compound	space group	system	theory	remark	minimum energy found with respect to the nearest pair for charge -1 and defect–defect distance 3.23 Å [eV]	minimum energy found with respect to the nearest pair for charge -1 and defect–defect distance 3.73 Å [eV]	minimum energy found with respect to the nearest pair for charge -1 and defect–defect distance 3.74 Å [eV]	minimum energy found with respect to the nearest pair for charge -1 and defect–defect distance 4.54 Å [eV]
wurtzite GaN	P63mc	As on N's site next to Ca on Ga's site	r²SCAN	As_N–Ca_Ga can rearrange into a lower defect	-1.14	-0.65	-0.55	-0.31